Calculated properties

r2SCAN+SOC run on In1 N1 Ti2(11-20) slab (space group R-3m), 4.6 Å thick finished: density of states within about 0.2 eV of the Fermi energy = 0.508 states/eV per atom
r2SCAN+rVV10 run on melt-quenched amorphous SiC (density 2.86 g/cm³) (remark: a learned potential made the glass) finished: harmonic cV at 100 K = 0.155 J g⁻¹ K⁻¹, harmonic cV at 150 K = 0.325 J g⁻¹ K⁻¹, harmonic cV at 200 K = 0.489 J g⁻¹ K⁻¹, harmonic cV at 250 K = 0.629 J g⁻¹ K⁻¹, harmonic cV at 300 K = 0.743 J g⁻¹ K⁻¹, harmonic cV at 400 K = 0.904 J g⁻¹ K⁻¹
r2SCAN meta-GGA run on In1 La2 Rh1 Zn1 (space group P2₁/m) finished: Vzz at the In nucleus = 4.24 ×10²¹ V/m², indium electric field gradient (EFG) asymmetry parameter = 0.06, magnitude of e²qQ/h at the In site = 79.2 MHz, highest nuclear quadrupole resonance frequency of indium = 13.2 MHz
r2SCAN+rVV10 run on melt-quenched amorphous Si-B-Y-Al-O-N (cation ratio Si:B:Y:Al = 62:17:11:10, N/(N+O) = 0.2) (remark: a learned potential made the glass) finished: clamped-ion relative permittivity = 2.75, static dielectric constant = 6.45